GaAlN2 (space group #164)
functional: MACE-MPA-0+D3(BJ) (machine-learned potential)
unit cell volume: 83.35 Å³
number of formula units Z: 2
volume per atom: 10.42 Å³

LiCaH3 (space group #194)
functional: r2SCAN+rVV10
unit cell volume (Z = 2): 122.5 Å³
volume per atom: 12.25 Å³

tetraboron carbide (space group #8)
functional: DFT (PBE)
cell volume V: 217.8 Å³
number of atoms in the cell: 30

polonium(VI) oxide (space group #167)
functional: r2SCAN meta-GGA
volume of the unit cell (hexagonal axes): 325.4 Å³
number of atoms in the cell: 24
volume per atom: 13.56 Å³

La2AsTe (space group #12)
functional: N12
volume of the conventional unit cell (Z = 2): 245.0 Å³

YZr2Au3 (space group #123)
functional: r2SCAN meta-GGA
cell volume V (6 atoms): 125.7 Å³

Sn2S3Se (space group #1)
functional: r2SCAN meta-GGA
unit cell volume: 179.5 Å³
number of formula units Z: 1
volume per atom: 29.92 Å³

AuSbAs (space group #156)
functional: PET-OMAD-S (machine-learned potential)
cell volume: 64.60 Å³
number of formula units Z: 1

Cu3Au-type Cu3Pt
functional: r2SCAN meta-GGA
unit cell volume (Z = 1): 50.03 Å³

Al4AsSb3 (space group Amm2)
functional: DFT (PBEsol)
conventional cell volume: 440.3 Å³
number of formula units Z: 2
volume per atom: 27.52 Å³

Dy3Au8In5 (space group Pm-3m)
functional: DFT (PBE)
unit cell volume: 344.5 Å³
number of atoms in the cell: 16

Al2HfTe4 (space group #194)
functional: r2SCAN+rVV10
unit cell volume: 415.4 Å³
number of atoms in the cell: 14

Ga3P2As (space group #44)
functional: MACE-MPA-0 (machine-learned potential)
volume of the conventional unit cell: 260.9 Å³
number of formula units Z: 2
volume per atom: 21.74 Å³

Y3ZrN4 (space group #166)
functional: r2SCAN+rVV10
unit cell volume (hexagonal axes, Z = 3): 330.5 Å³

CsSb4O6I (space group #191)
functional: r2SCAN+rVV10
cell volume V: 277.7 Å³
number of atoms in the cell: 12

HfZrO4 (space group Pc)
functional: SevenNet-l3i5 (machine-learned potential)
volume of the conventional unit cell (12 atoms): 138.6 Å³

V4Nb2MoWTe16 (space group #38)
functional: rVV10
volume of the conventional unit cell (48 atoms): 1291 Å³

Co6ZnGaSn4 (space group #191)
functional: GAM
remark: doubtful
unit cell volume (Z = 1): 203.5 Å³
volume per atom: 16.96 Å³

Ca3PtPd8 (space group #166)
functional: PET-OMAD-S (machine-learned potential)
unit cell volume (hexagonal axes, 36 atoms): 642.9 Å³

MgSc2O4 (space group #139)
functional: MACE-MPA-0 (machine-learned potential)
volume of the unit cell: 154.8 Å³
number of atoms in the cell: 14

Ni3Ga (space group #139)
functional: PET-OMat-S (machine-learned potential)
volume of the conventional unit cell: 91.29 Å³
number of formula units Z: 2

Fe (space group P63/mmc)
functional: r2SCAN meta-GGA
unit cell volume: 48.76 Å³
number of atoms in the cell: 4

Fr2NaGaCl3F3 (space group #42)
functional: r2SCAN meta-GGA
volume of the conventional unit cell: 988.6 Å³
number of atoms in the cell: 40

Ge3Sn (space group P-3m1)
functional: DFT (PBE)
unit cell volume: 215.0 Å³
number of atoms in the cell: 8
volume per atom: 26.88 Å³

Ga2NSb (space group Pmc21)
functional: r2SCAN meta-GGA
unit cell volume: 149.8 Å³
number of atoms in the cell: 8

Sr3HfF10 (space group #47)
functional: SevenNet-0 (machine-learned potential)
unit cell volume: 194.4 Å³
number of formula units Z: 1
volume per atom: 13.89 Å³

MgAl2Te4 (space group #33)
functional: r2SCAN+rVV10
cell volume (28 atoms): 906.6 Å³
volume per atom: 32.38 Å³

Tl4CdHgSi2Te8 (space group #111)
functional: DFT (PBEsol)
unit-cell volume (16 atoms): 484.8 Å³
volume per atom: 30.30 Å³

Zr2Pt2GeSi (space group #160)
functional: r2SCAN meta-GGA
volume of the conventional unit cell (hexagonal axes, 18 atoms): 346.9 Å³

GeSi6C (space group #160)
functional: r2SCAN meta-GGA
unit cell volume (hexagonal axes, Z = 3): 435.5 Å³

Mg3CuAl5 (space group #164)
functional: r2SCAN meta-GGA
volume of the unit cell: 313.6 Å³
number of formula units Z: 2

Cd6OTe5 (space group #156)
functional: HSE06 hybrid DFT
volume of the conventional unit cell (Z = 1): 385.2 Å³